First-principles data

* LuRhIn5 [No. 123]: r²SCAN electrons per atom (filled shells, In 5s) 1.0, band centre from the Fermi level (filled shells, In 5s) -6.04 eV, electrons per atom (filled shells, In 5p) 2.0, band centre from the Fermi level (filled shells, In 5p) -3.54 eV
* Ba4AlIr2O10 [No. 36]: r²SCAN electrons per atom (filled shells, Ba 5p) 5.9, band centre from the valence band top (filled shells, Ba 5p) -11.77 eV, electrons per atom (filled shells, Al 3p) 0.7, band centre from the valence band top (filled shells, Al 3p) -4.46 eV, electrons per atom (filled shells, Ir 5d) 6.6, band centre from the valence band top (filled shells, Ir 5d) -4.27 eV